DFT results

When tetragonal La8Rh5Cu (space group I-4) is calculated with r²SCAN, harmonic, at constant volume, the harmonic heat capacity CV at 298 K (r2SCAN) is 344 J/(mol K).
We ran r²SCAN, harmonic, at constant volume on triclinic Ni7PtSi8 (space group P-1) and found that its harmonic heat capacity CV at 298 K (r2SCAN) is 349 J/(mol K).
When chalcopyrite LiGaTe2 (space group I-42d) is calculated with r²SCAN+rVV10, harmonic, at constant volume, the harmonic heat capacity CV at 298 K (r2SCAN) is 92.8 J/(mol K).
When BaC2 (I4/mmm) is measured, the heat capacity is 63.9 J/(mol K) (298.15 K). We ran r²SCAN, harmonic, at constant volume on rhombohedral barium carbide (BaC2) (space group R-3m) and found that its harmonic heat capacity CV at 298 K (r2SCAN) is 62.1 J/(mol K).
We ran r²SCAN, harmonic, at constant volume on RbSn3 (space group P63/mmc) and found that its harmonic heat capacity CV at 298 K (r2SCAN) is 98.4 J/(mol K).
We ran r²SCAN, harmonic, at constant volume on monoclinic lanthanum beryllate (La2Be2O5) (space group C2/c) and found that its harmonic heat capacity CV at 298 K (r2SCAN) is 160.2 J/(mol K).
When cubic Y16Zn7SnS32 (space group P-43m) is calculated with r²SCAN, harmonic, at constant volume, the harmonic heat capacity CV at 298 K (r2SCAN) is 1288 J/(mol K).
When Rb2AgAsS4 (space group P-1) is calculated with r²SCAN, harmonic, at constant volume, the harmonic heat capacity CV at 298 K (r2SCAN) is 185.6 J/(mol K).
When Zn2InGaO5 (space group P63/mmc) is calculated with r²SCAN, harmonic, at constant volume, the harmonic heat capacity CV at 298 K (r2SCAN) is 175.5 J/(mol K).
When Ra4ZrO6 (space group R-3c) is calculated with r²SCAN, harmonic, at constant volume, the harmonic heat capacity CV at 298 K (r2SCAN) is 244 J/(mol K).
When orthorhombic RaSmCdPSe2 (space group Cmcm) is calculated with r²SCAN+rVV10, harmonic, at constant volume, the harmonic heat capacity CV at 298 K (r2SCAN) is 143.4 J/(mol K).
Experimentally, Ca2SiO4 (phase not stated) has a heat capacity of 30.69 cal/(mol K) (298 K). When K2NiF4-type Ca2SiO4 (space group I4/mmm) is calculated with r²SCAN, harmonic, at constant volume, the harmonic heat capacity CV at 298 K (r2SCAN) is 126.7 J/(mol K).